Within MS2, EuGe2-type BaSi2 is found to have an optical reflectance for 589 nm light of 40.23 %, a refractive index at 589 nm of 3.225, an imaginary part of the refractive index at 589 nm of 1.932, a refractive index at 193 nm of 1.108 and an imaginary part of the refractive index at 193 nm of 2.259.

Co3Hf2Si4 (P-3m1, no. 164) was studied in r²SCAN, where its optical reflectance for 589 nm light equals 43.61 %, its refractive index at 589 nm equals 3.179, its imaginary part of the refractive index at 589 nm equals 2.255, its refractive index at 193 nm equals 2.031 and its imaginary part of the refractive index at 193 nm equals 2.976.

Cu3Au-type Pt3Ti (-1% axial strain in the [110] direction) was studied in r²SCAN, where its optical reflectance for 589 nm light equals 61.67 %, its refractive index at 589 nm equals 5.434, its imaginary part of the refractive index at 589 nm equals 3.912, its refractive index at 193 nm equals 1.254 and its imaginary part of the refractive index at 193 nm equals 1.909.

Within PBEsol, Ru2MoNb3 (P4/mmm, no. 123) (+1.5% strain along [001], no Poisson relaxation) is found to have an optical reflectance for 589 nm light of 66.03 %, a refractive index at 589 nm of 4.108, an imaginary part of the refractive index at 589 nm of 4.720, a refractive index at 193 nm of 0.892 and an imaginary part of the refractive index at 193 nm of 3.040.